[SevenNet-0 (machine-learned potential)] In6SbAs4P (space group Cm): unit-cell volume = 721.7 Å³, number of atoms in the cell = 24
[r2SCANh] orthorhombic CoPt15Se16 (space group Fmmm): cell volume V (Z = 4) = 2738 Å³
[PBEsol] monoclinic Sr2ZrSnO6 (space group C2/m): conventional cell volume (Z = 2) = 275.2 Å³
[HSE06] Ta3Zr2CN4 (space group P3m1): volume of the conventional unit cell (Z = 1) = 113.6 Å³
[PBEsol] orthorhombic In6AlAsSb6 (space group Imm2): cell volume (28 atoms) = 916.9 Å³, volume per atom = 32.75 Å³
[HSE06] monoclinic Sr2ScRuO6 (space group C2/m): unit-cell volume = 251.0 Å³, number of atoms in the cell = 20
[PBEsol] tetragonal TaWN2 (space group P4/mmm): volume of the unit cell (Z = 1) = 40.98 Å³
[r2SCAN+rVV10] AcPdI (space group R-3m): unit cell volume (hexagonal axes, Z = 6) = 628.9 Å³, volume per atom = 34.94 Å³
[N12] orthorhombic Co5Ag3 (space group Cmmm): cell volume V = 207.6 Å³, number of atoms in the cell = 16
[r2SCAN+rVV10] pyrochlore Pr2Pt2O7: volume of the conventional unit cell (Z = 8) = 1143 Å³, volume per atom = 12.99 Å³
[r²SCAN] Rb3Cr3Se2S4 (space group P1): volume of the unit cell = 272.8 Å³, number of formula units Z = 1
[HSE06] monoclinic Ti8Ge4AlSnPb2 (space group C2/m): volume of the conventional unit cell = 607.1 Å³, number of formula units Z = 2, volume per atom = 18.97 Å³